Computed values

r²SCAN+rVV10 gives KLaNb$_6$Cl$_{18}$ (space group #146) an electrons per atom (filled shells, K 3p) of 6.0, a band centre from the valence band top (filled shells, K 3p) of -14.25 eV, an electrons per atom (filled shells, La 5d) of 1.5, an electrons per atom (filled shells, La 4f) of 0.2, a band centre from the valence band top (filled shells, La 4f) of -3.32 eV and an electrons per atom (filled shells, Nb 4d) of 3.8.
r²SCAN+rVV10 predicts that MnTi$_2$S$_6$ (space group #164) has an electron density of states mass of 2.4 m_e, an effective density of conduction states at 300 K of 9.2e+19 per cm³, a distance to the next conduction band of its spin of 0.10 eV, a distance to the conduction bottom of the other spin of 0.00 eV, a hole mass of 0.48 m_e and a hole density of states mass of 1.6 m_e.
r2SCAN predicts that BaGa$_2$Sn$_6$ (space group #123) has a permittivity at 633 nm (ε1) of -25 and a permittivity at 633 nm (ε2) of 39.
r2SCAN predicts that Ta5Mo4Mn (space group P4/mmm) has a resistivity times mean free path along worst axis of 11.9 ×10⁻¹⁶ Ω m².
r²SCAN with HSE06 band edges predicts that the $\mathrm{Mg_{Cu}}$ defect in YCuOSe (space group #129) (at the chemical potential limit most favorable to the defect) (remark: further charges may be stable) has a formation energy with Fermi level at valence band top (charge +1) of 0.26 eV, a formation energy with Fermi level at valence band top (charge 0) of 2.49 eV and a formation energy with Fermi level at valence band top (charge -1) of 4.63 eV.
r²SCAN+rVV10 gives Rb$_3$TlNp$_2$Se$_6$ (space group #12) an energy above hull of 16 meV/atom, a cohesive energy of 4.03 eV/atom, a density of 6.03 g/cm³ and a formation energy with spin-orbit coupling of -1.438 eV/atom.
r²SCANh gives SrTa$_2$O$_6$ (space group #123) an onset of strong absorption (10 per μm) of 4.694 eV, a reflectance at 589 nm of 13.22 %, a refractive index at 589 nm of 2.143, an extinction coefficient at 589 nm of 0.000, a refractive index at 193 nm of 2.291 and an extinction coefficient at 193 nm of 1.115.
HSE06 gives Ca3CoC4 (space group C2/m) (-0.5% biaxial strain in the (100) plane) a density of states within about 0.2 eV of the Fermi level of 0.212 states/eV per atom.
r2SCAN gives YScPt (space group #189) a reflectance (450 nm) of 37 %, a reflectance (550 nm) of 42 %, a reflectance (633 nm) of 46 % and a reflectance (650 nm) of 47 %.
r²SCAN with HSE06 band edges predicts that the $\mathrm{Sr_{Rh}}$ defect in Sr$_2$RhSbO$_6$ (space group #14) (at the chemical potential limit most favorable to the defect) (remark: further charges may be stable) has a formation energy with Fermi level in mid gap of 1.51 eV.
r2SCAN gives Ti$_3$V$_2$Al$_3$ (space group #71) a log moment slope with log volume of 3.28 and a hydrostatic bulk modulus of 119 GPa.
vdW-DF-cx gives the $\mathrm{Si_{P}}$ defect in Fe$_2$P$_2$O$_7$ (space group #12) (1 of 6 replaced) (remark: doubtful: it includes the strain energy of another functional's geometry) a substitution energy of -2.3 eV.